Calculated properties

We ran r²SCAN on Al$_{2}$Ga$_{4}$Y$_{3}$ [C2/m, monoclinic] and found that its nearest neighbours (Ga–Al) is 2.44 Å, its nearest neighbours (Ga–Ga) is 2.44 Å and its nearest neighbours (Y–Ga) is 3.14 Å. We ran r²SCAN on Ag(AsF6)F [Pnma] and found that its nearest neighbours (As–F) is 1.70 Å and its nearest neighbours (Ag–F) is 2.02 Å. When Cl$_{6}$InMnPu [P-31c, trigonal] is calculated with r²SCAN+U+rVV10, the nearest neighbours (Mn–Cl) is 2.55 Å, the nearest neighbours (Pu–Cl) is 2.73 Å and the nearest neighbours (In–Cl) is 3.12 Å. We ran r²SCAN on BF$_{4}$Tl [Pnma, orthorhombic] and found that its nearest neighbours (B–F) is 1.39 Å and its nearest neighbours (Tl–F) is 2.90 Å.